## SbTe2Se6 (P-1)
r2SCAN+rVV10 results
magnetic moment: 0.00 μB/formula unit